Calculated properties

According to r2SCAN meta-GGA, TiNbRu4Al2 in R-3m has a unit-cell volume (hexagonal axes, Z = 3) of 341.1 Å³ and a volume per atom of 14.21 Å³.
At the PET-MAD-S 1.6 (machine-learned potential) level, Ag2CuSbS4 in I-42m, No. 121 shows a unit-cell volume of 358.5 Å³, a number of formula units Z of 2 and a volume per atom of 22.41 Å³.
At the r2SCAN meta-GGA level, EuCo2Ge2 in I4/mmm, No. 139 shows a unit-cell volume (Z = 2) of 164.7 Å³.
According to DFT (PBEsol), Co2In2SnBi in Cm, No. 8 has a unit-cell volume of 238.3 Å³ and a number of atoms in the cell of 12.
At the PET-OMAD-S (machine-learned potential) level, Tl2CuSbS4 in I-42m, No. 121 shows a unit-cell volume (Z = 2) of 425.1 Å³.
At the r2SCAN meta-GGA level, La3Au3Bi4 in I-43d, No. 220 shows a unit-cell volume (40 atoms) of 1122 Å³ and a volume per atom of 28.05 Å³.
According to r2SCAN meta-GGA, RbTaF6 in Fm-3m, No. 225 has a unit-cell volume (Z = 4) of 841.6 Å³ and a volume per atom of 26.30 Å³.
According to DFT (PBEsol), Hg2Ge2P3As in C2, No. 5 has a unit-cell volume of 368.1 Å³ and a number of atoms in the cell of 16.
At the r2SCAN+U level, Cu2OF2 in Fddd, No. 70 shows a unit-cell volume (40 atoms) of 580.8 Å³.
At the PBE+U level, K2MgCoF6 in P4/mmm shows a unit-cell volume of 135.8 Å³, a number of atoms in the cell of 10 and a volume per atom of 13.58 Å³.
At the r2SCAN meta-GGA level, ε-TaN in P-62m, No. 189 shows a unit-cell volume (6 atoms) of 68.16 Å³.
At the r2SCAN meta-GGA level, Ca2Zn16Al in R3m, No. 160 shows a unit-cell volume (hexagonal axes) of 904.6 Å³, a number of formula units Z of 3 and a volume per atom of 15.87 Å³.